Simulation summary

In2AlGaSe4 in P1 by DFT-LDA (remark: doubtful: it relaxed to a cell whose proportions differ from the given one's by over 8%) => cell volume 201.1 Å³, number of formula units Z 1
LaYTaNbO8 in P2 by GGA-PBE => volume of the conventional unit cell 159.3 Å³, number of formula units Z 1
AgZn2O(BO3) in P21/c by r²SCAN => cell volume (Z = 4) 441.6 Å³
Ba2CuMnAl2F14 in C2/c by r2SCAN+U => unit cell volume (Z = 4) 1014 Å³
KSr2NF2 in P-3m1 by r2SCAN+rVV10 => cell volume 111.0 Å³, number of formula units Z 1
NaCsGeF6 in F-43m by PBEsol+D3 => unit-cell volume 603.7 Å³, number of formula units Z 4, volume per atom 16.77 Å³
NdAsSe in Pnma by r2SCAN+rVV10 => cell volume (Z = 4) 288.8 Å³
GeSi2C3 in P3m1 by rev-vdW-DF2 => unit cell volume 70.35 Å³, number of atoms in the cell 6
Zn2Mo3O8 (zinc molybdenum oxide) in P63mc by AM05 => conventional cell volume (26 atoms) 284.2 Å³
Cd5S2SeTe2 in I-4m2 by AM05 => unit cell volume 590.1 Å³, number of formula units Z 2
Sn2Ge3 (tin germanide) in Imm2 by r2SCAN+rVV10 => conventional cell volume 545.4 Å³, number of formula units Z 4, volume per atom 27.27 Å³
Cu4Zn2ZrGeS8 in Amm2 by GGA-PBE => volume of the conventional unit cell (Z = 2) 635.4 Å³
Ag2Tl intermetallic in Cmcm by GGA-PBEsol => cell volume (Z = 4) 234.6 Å³
Pt3AuO6 in Cmmm by r²SCAN => volume of the unit cell (Z = 2) 236.2 Å³
Ce2Ga2IBr in P3m1 by r2SCAN+rVV10 => volume of the unit cell 179.3 Å³, number of formula units Z 1, volume per atom 29.89 Å³
CdHg6S7 in R3m by Stillinger-Weber (force field) => volume of the unit cell (hexagonal axes) 1054 Å³, number of formula units Z 3
CoNi3B2 (cobalt nickel boride) in Fmm2 by PET-OMat-S (machine-learned potential) => cell volume (Z = 4) 208.4 Å³
B2 IrAl in Pm-3m by MACE-MPA-0 (machine-learned potential) => volume of the unit cell (Z = 1) 27.26 Å³, volume per atom 13.63 Å³
NbOsSb in P-62m by r²SCAN => unit cell volume (9 atoms) 162.3 Å³, volume per atom 18.03 Å³
β-ZnP2 in P21/c by r²SCAN => unit cell volume (24 atoms) 470.9 Å³
Ba4Hf3TiO12 (barium hafnium titanium oxide) in Amm2 by r²SCAN => unit cell volume 570.2 Å³, number of atoms in the cell 40
Mo2O3 (molybdenum oxide) in P-31c by r2SCAN+U => unit cell volume (20 atoms) 237.8 Å³
SrB2S4 in Cc by r²SCAN => conventional cell volume 1856 Å³, number of formula units Z 12
In3GaSb4 in P-4m2 by DFT-LDA => unit-cell volume 257.8 Å³, number of atoms in the cell 8, volume per atom 32.22 Å³
Rh2O3(III)-type In2O3 by GGA-PBE => cell volume (Z = 8) 522.2 Å³
Zr3InN in Pmmm by PET-OMAD-S (machine-learned potential) => unit cell volume (Z = 1) 91.16 Å³, volume per atom 18.23 Å³
CsCl-type RuZr by LAK => unit cell volume 36.29 Å³, number of atoms in the cell 2
hexagonal diamond Sn by GGA-PBEsol => conventional cell volume 138.5 Å³, number of atoms in the cell 4, volume per atom 34.61 Å³
AuGaSe2 (gold gallium selenide) in P42/m by r2SCAN+D3(BJ)+SOC => cell volume V (Z = 2) 228.0 Å³, volume per atom 28.50 Å³
B2 CoFe by PET-OMat-S (machine-learned potential) => unit-cell volume (2 atoms) 22.96 Å³, volume per atom 11.48 Å³
InGa2NAs2 in P3m1 by GGA-PBEsol => volume of the unit cell 122.2 Å³, number of formula units Z 1
SrGeN2 in I-42d by PET-OMat-S+D3(BJ) (machine-learned potential) => unit cell volume 229.5 Å³, number of atoms in the cell 16